Simulation summary

crystal	space group	system	functional	remark	Seebeck coefficient at 900 K (doping 1e+18 per cm³) [μV/K]	Seebeck coefficient at 900 K (doping 1e+19 per cm³) [μV/K]	Seebeck coefficient at 900 K (doping 1e+20 per cm³) [μV/K]	Seebeck coefficient at 900 K (doping 1e+21 per cm³) [μV/K]
BaMg3Sn2	C2/m	holes in the valence band	r²SCAN+SOC	The undoped crystal's own electrons and holes change the coefficient by 10 μV/K or more up to 10²¹ per cm³ at 300 K, up to 10²¹ at 600 K and up to 10²¹ at 900 K, and the second set's often at heavier doping and lower temperature too. Those values hang on the overlap, and on giving electrons and holes the same relaxation time. r2SCAN can close a real gap. HSE06 gives these bands no gap	19	19	20	27